F1 K1 O2 Se1 (P2₁/m, #11)
functional: DFT (r2SCAN)
average volume per atom: 18 Å3/atom